Task: estimate the DFT-r2SCAN result for Zr3Zn3Ga2 (Cmcm).
Answer: energy above the convex hull 55 meV/atom, E_coh per atom 3.87 eV per atom, DOS at E_F 0.57 per eV per atom, γ_bare 10.72 mJ/(mol K²) and mass density 7.17 g/cm^3

Q: What does DFT-r2SCAN give for Y2Cu3In5 (Ibam)?
A: The energy above the convex hull is 75 meV/atom, the E_coh per atom is 3.52 eV per atom, the DOS at E_F is 0.37 per eV per atom, the γ_bare is 8.6 mJ/(mol K²) and the mass density is 7.38 g/cm^3.

Task: estimate the r2SCAN+rVV10 result for TlSnGe2Br8 (P-1).
Answer: energy above the convex hull 101 meV/atom, E_coh per atom 2.78 eV per atom, DOS at E_F 0.19 per eV per atom, γ_bare 5.4 mJ/(mol K²), mass density 4.62 g/cm^3 and ΔH_f (incl. SOC) -0.613 eV per atom

Task: estimate the DFT-r2SCAN result for BaPdSn2Ge (I4mm).
Answer: energy above the convex hull 2 meV/atom, E_coh per atom 3.95 eV per atom, DOS at E_F 0.32 per eV per atom, γ_bare 3.80 mJ/(mol K²), mass density 7.28 g/cm^3 and ΔH_f (incl. SOC) -0.641 eV per atom

Task: estimate the DFT-r2SCAN result for La2Ru3Si5 (Ibam).
Answer: energy above the convex hull 39 meV/atom, E_coh per atom 5.82 eV per atom, DOS at E_F 0.26 per eV per atom, γ_bare 6.2 mJ/(mol K²) and mass density 6.88 g/cm^3

Q: What does DFT-r2SCAN give for Hf8Sn (I4/mmm)?
A: The energy above the convex hull is 20 meV/atom, the E_coh per atom is 6.13 eV per atom, the DOS at E_F is 1.01 per eV per atom, the γ_bare is 21.42 mJ/(mol K²), the mass density is 12.9 g/cm^3 and the ΔH_f (incl. SOC) is -0.109 eV per atom.

Q: What does DFT-r2SCAN give for La6Si2C (P21/c)?
A: The energy above the convex hull is 8 meV/atom, the E_coh per atom is 4.97 eV per atom, the DOS at E_F is 0.58 per eV per atom, the γ_bare is 12.33 mJ/(mol K²) and the mass density is 5.51 g/cm^3.

Task: estimate the DFT-r2SCAN result for LaGa3Ge (Cmcm).
Answer: energy above the convex hull 97 meV/atom, E_coh per atom 3.71 eV per atom, DOS at E_F 0.37 per eV per atom, γ_bare 4.35 mJ/(mol K²) and mass density 6.65 g/cm^3